Computed values

[DFT (PBE)] Na2ClF (space group P4/mmm): unit-cell volume (Z = 1) = 74.86 Å³
[DFT (r2SCAN)] orthorhombic MgMnGe (space group Pnma, no. 62): unit cell volume (Z = 4) = 209.9 Å³
[r2SCAN+rVV10] orthorhombic Cs2Sn2ICl5 (space group Amm2, no. 38): volume of the conventional unit cell = 725.0 Å³, number of formula units Z = 2
[r2SCAN+U+rVV10] monoclinic Cr(OH)Br2·H2O (space group Cm, no. 8): unit-cell volume (Z = 2) = 222.4 Å³
[PET-OMat-S (machine-learned potential)] tetragonal tin(II) fluoride: volume of the conventional unit cell = 232.9 Å³, number of atoms in the cell = 12, volume per atom = 19.41 Å³
[DFT (PBEsol)] tetragonal La2TiNbGe2 (space group P-4m2, no. 115): cell volume V = 134.9 Å³, number of formula units Z = 1
[PET-OMat-S (machine-learned potential)] C15 ZrFe2 (space group Fd-3m, no. 227): cell volume (24 atoms) = 347.5 Å³, volume per atom = 14.48 Å³
[SevenNet-l3i5 (machine-learned potential)] monoclinic BeZnCdTe3 (space group Cc, no. 9): volume of the conventional unit cell (Z = 4) = 703.7 Å³
[DFT (PBE)] PbFCl-type europium(III) oxychloride: unit cell volume = 109.3 Å³, number of atoms in the cell = 6
[DFT (PBEsol)] rhombohedral Hf3Si3N8 (space group R3, no. 146): unit-cell volume (hexagonal axes, Z = 3) = 484.0 Å³, volume per atom = 11.52 Å³
[PET-MAD-S 1.6+D3(BJ) (machine-learned potential)] orthorhombic W2S2TeSe (space group Imm2, no. 44): unit cell volume = 492.8 Å³, number of formula units Z = 4
[DFT (LDA)] orthorhombic TiTaSi4 (space group Amm2, no. 38): unit cell volume (Z = 2) = 168.0 Å³, volume per atom = 14.00 Å³
[DFT (PBE)] hexagonal ScFe3Co2 (space group P6/mmm, no. 191): cell volume = 80.52 Å³, number of atoms in the cell = 6, volume per atom = 13.42 Å³
[DFT (r2SCAN)] tetragonal Ca2NpF8 (space group I4/mmm, no. 139): cell volume = 328.5 Å³, number of formula units Z = 2
[r2SCAN+U] tetragonal LiMnTiO4 (space group P4322, no. 95): cell volume V (Z = 4) = 296.8 Å³
[DFT (PBEsol)] rhombohedral V4Mo3 (space group R-3m, no. 166): unit cell volume (hexagonal axes, Z = 3) = 291.5 Å³